Computed values

At the r²SCAN level, TiNi2Ga2 [P-3m1, trigonal] shows a root-mean-square Fermi velocity of 3.56 10⁵ m/s, a plasma frequency along a of 1.73 eV, a plasma frequency along b of 1.73 eV and a plasma frequency along c of 3.16 eV.